Computed values

Task: estimate the r²SCAN result for Ba6 Ir1 Sr8 (R3̄, rhombohedral).
Answer: volume 57.1 Å³/atom

Q: What does r²SCAN+D3(BJ) give for Re1 S2 Te2 Ti1 (P3m1, trigonal) (remark: without LO-TO splitting)?
A: The top optical phonon is 380 cm-1.

Task: estimate the r²SCAN result for Ge1 S1 Sc4 Se2 (P2/m, monoclinic).
Answer: energy of formation -1.72 eV/atom

Q: What does r²SCAN give for As2 Ba1 Pd5 (Immm, orthorhombic)?
A: The density is 8.98 g/cm³, the energy above competing phases is 27 meV/atom, the cohesive energy is 4.15 eV/atom and the states at Fermi level is 0.66 per eV per atom.

Task: estimate the r²SCAN+rVV10 result for Br12 Nd7 Ni1 (R3̄, rhombohedral) (remark: 4f levels left out).
Answer: energy above hull 8 meV/atom, density 5.14 g/cm³ and net moment without 4f moments 0.00 μB per formula unit

Q: What does r²SCAN give for the (100) face of Ca2 Ga1 Ge1 N1 (P2₁/m, monoclinic)?
A: The work function is 2.54 eV.

Task: estimate the vdW-DF3-opt2 result for Ta3N2 (R-3c).
Answer: volume 12.3 Å³/atom

Q: What does r²SCAN give for Ca2 In3 Rh2 Sn1 (Cm, monoclinic)?
A: The interband ε2 (0.5 eV) is 43, the interband ε2 (0.75 eV) is 33, the interband ε2 (1 eV) is 26, the interband ε2 (1.25 eV) is 25, the interband ε2 (1.5 eV) is 15 and the interband ε2 (2 eV) is 11.

Task: estimate the LDA result for O2 S1 (P2₁, monoclinic) (at 1.5 GPa) (remark: doubtful: it relaxed to a cell whose proportions differ from the given one's by over 8%).
Answer: computed band gap 1.51 eV

Task: estimate the r²SCAN+rVV10 result for Ag1 Am1 Br6 Fr2 (Fm3̄m, cubic).
Answer: energy of formation -1.67 eV/atom

Q: What does r²SCAN give for Al4 In1 Pt3 Sr2 (P4̄m2, tetragonal)?
A: The computed band gap with spin-orbit coupling is 0.00 eV.

Q: What does r²SCAN give for Pt1 S2 Te1 Y4 (P2/m, monoclinic)?
A: The computed band gap is 0.00 eV.

Task: estimate the r²SCAN+rVV10 with HSE06 band edges result for Caᵢ in Ca3 Sr1 Te4 (Cmmm, orthorhombic) (under the most favorable growth conditions for the defect) (remark: further charges may be stable).
Answer: formation energy with Fermi level in mid gap 1.47 eV

Q: What does r²SCAN+rVV10 give for Cs3 I6 Rb1 Tl2 (C2/m, monoclinic)?
A: The field gradient Vzz (Rb) is 1.37 ×10²¹ V/m², the field gradient's asymmetry (Rb) is 0.09, the quadrupole coupling size (Rb) is 4.41 MHz, the highest NQR line (Rb) is 2.21 MHz, the field gradient Vzz (Tl) is 1.62 ×10²¹ V/m² and the field gradient's asymmetry (Tl) is 0.10.

Task: estimate the r²SCAN result for Ca1 O3 Se1 (P2₁, monoclinic).
Answer: bulk over shear modulus 1.49, longitudinal sound speed 3.60 km/s, transverse sound speed 2.14 km/s, mean sound speed 2.37 km/s, Debye temperature 276 K and minimum lattice thermal conductivity 0.67 W/(m K)

Task: estimate the r²SCAN result for Ga3 Mg1 Rh4 Sr2 (P4̄m2, tetragonal).
Answer: quadrupole coupling size (Mg) 2.19 MHz and highest NQR line (Mg) 0.658 MHz